At the SevenNet-0 (machine-learned potential) level, O2Sc6TaV (Fm-3m) shows a volume of the conventional unit cell of 706.3 Å³ and a number of formula units Z of 4. According to DFT (PBEsol), CeZr (R-3m) has a volume of the conventional unit cell (hexagonal axes) of 143.5 Å³ and a number of atoms in the cell of 6. At the r2SCAN meta-GGA level, Al5Ir8Li3Sn3Ta6W2 (R3m) shows a volume of the conventional unit cell (hexagonal axes, 81 atoms) of 1365 Å³. According to r2SCAN meta-GGA, Ag2Cd5O8Sn (I4/mmm) has a volume of the conventional unit cell (Z = 2) of 420.5 Å³. At the DFT (PBEsol) level, Ta2FeCoNi4 (Cmmm) shows a volume of the conventional unit cell (16 atoms) of 190.5 Å³. At the DFT (PBE) level, BrCaCl (F-43m) shows a volume of the conventional unit cell of 1673 Å³, a number of atoms in the cell of 48 and a volume per atom of 34.86 Å³. At the r2SCAN+D3(BJ) level, Mo3S4Se2TaTe2 (Cm) shows a volume of the conventional unit cell (24 atoms) of 500.8 Å³ and a volume per atom of 20.87 Å³. At the revM06 level, Hg3Se4Zn (I-42m) shows a volume of the conventional unit cell of 443.3 Å³, a number of formula units Z of 2 and a volume per atom of 27.71 Å³.